Computed values

With HSE06, we obtain for ZnCdO2 (P-6m2) a calculated VBM–CBM gap of 1.17 eV.
Calculations on substitutional Lu on the Zr site in zirconium monosulfide (P4/nmm) (sublattice concentration 1/16) with r2SCAN yield a length of lattice vector a of 3.613 angstrom, a length of lattice vector c of 5.538 angstrom, a ⟨d_NN⟩ (dopant site, 6-fold coordination) of 2.670 angstrom and a ΔV/V (per-atom volumes) of 0.476 %.
Calculations on substitutional P on the Si site in alpha-monocalcium silicate (C2/c) (8f position, fractional coordinates 0.21, 0.46, 0.12, synthesis conditions most favouring the defect) with r2SCAN with HSE06 band edges yield a defect formation enthalpy with the Fermi energy at midgap of 0.11 eV.
Calculations on the tetragonal cupric chromite (101) surface (I41/amd) (terminated by half a layer of Cr, with Cu beneath, from the bulk band edges) with HSE06 yield a conduction band minimum below the vacuum level of 3.23 eV.
With r2SCAN, we obtain for CsUPuO6 (Imma) a saturation magnetisation μ_0M_s of 0.20 T.
Calculations on Mn4N3 (P4/mmm) with r2SCAN yield a largest site-resolved magnetic moment of 3.38 μ_B, a saturation magnetisation μ_0M_s of 0.09 T, a magnitude of the spin polarisation P at the Fermi energy of 26 % and an energy advantage of parallel spin alignment over the best alternative arrangement of -211 meV per magnetic atom.
Calculations on ScOs3B4 (Cmcm) with r2SCAN yield a modulus of elasticity in shear of 186 GPa, a Young's modulus (Y) of 465 GPa, a Poisson's ratio (μ) of 0.25, a D_calc of 12.8 g/cm^3, a bulk modulus −V(∂P/∂V) of 307 GPa and a universal anisotropy of 0.11.
Calculations on orthorhombic caesium lead bromide (Pnma) with LDA (remark: it relaxed far from the starting structure) yield a length of lattice vector a of 8.365 angstrom, a lattice constant b of 11.484 angstrom and a length of lattice vector c of 7.595 angstrom. When it is measured, a = 5.874 Å (perovskite, on the paper's own axes).
Calculations on Sc8C5 (C2/m) with r2SCAN yield an unscreened Drude plasma frequency ħω_p of 1.42 eV, a lowest bare plasma energy over all polarisations of 1.09 eV, a ħω of the lowest plasmon of 14.30 eV, a fraction of incident sunlight absorbed by an opaque specimen of 61 %, a visible light transmittance of a 10 nm film of 39 % and a bandwidth of hyperbolic dispersion of 0.00 eV.
With r2SCAN+rVV10, we obtain for C17H13F5N2O2 (P-1) a 2p orbital population per C atom (occupied states) of 2.6, a carbon 2p band centre (filled states only, valence band top at zero) of -5.20 eV, a 1s orbital population per H atom (occupied states) of 0.7, a hydrogen 1s band centre (filled states only, valence band top at zero) of -5.65 eV, a 2p orbital population per O atom (occupied states) of 4.7 and an oxygen 2p band centre (filled states only, valence band top at zero) of -3.19 eV.
Calculations on ordered LiBa0.5Ca0.5P (P-3m1) with r2SCAN yield a r.m.s. amplitude of thermal vibration of P along the c-axis at T = 298 K of 0.115 angstrom and a P RMS displacement ⊥ c at 298 K of 0.088 angstrom.
Calculations on C5H11MnNO6 (Cc) with r2SCAN+U+rVV10 yield an elastic stiffness constant C11 of 44.6 GPa, an elastic stiffness constant C12 of 26.3 GPa, an elastic stiffness constant C13 of 20.2 GPa, an elastic stiffness constant C22 of 49.2 GPa, an elastic stiffness constant C23 of 22.0 GPa and an elastic stiffness constant C33 of 25.5 GPa.